DFT results

tetragonal CsNa2PSe4 (No. 121) by r2SCAN + SOC → spin-orbit split-off energy 0.20 eV, magnitude of the valence-band spin splitting 0.00 meV, valence-band spin-splitting constant 0.07 eV Å, spin splitting of the conduction band 0.00 meV
monoclinic LiGaSeS (No. 9) by r2SCAN + SOC → spin-orbit split-off energy 0.25 eV, magnitude of the valence-band spin splitting 4 meV, valence-band spin-splitting constant 0.14 eV Å, spin splitting of the conduction band 0.00 meV, spin-splitting parameter α of the conduction band 0.12 eV Å
triclinic CdIn2Se3S (No. 1) by r2SCAN + SOC → spin-orbit split-off energy 0.30 eV, magnitude of the valence-band spin splitting 0.00 meV, valence-band spin-splitting constant 0.11 eV Å, spin splitting of the conduction band 0.00 meV, spin-splitting parameter α of the conduction band 0.15 eV Å
tetragonal LiLaPH (No. 129) by r2SCAN + SOC → spin-orbit split-off energy 0.099 eV, magnitude of the valence-band spin splitting 0.00 meV, valence-band spin-splitting constant 0.00 eV Å, spin splitting of the conduction band 0.00 meV, spin-splitting parameter α of the conduction band 0.00 eV Å